1. cubic K3 O12 Ta4 [Im-3m], ion: O, by: vacancy, directions: 1: a search for hops corrected in HSE06 (with a learned potential, which alone relaxed some or all structures) Em(V_O) along the lowest-barrier path (HSE06) 0.70 eV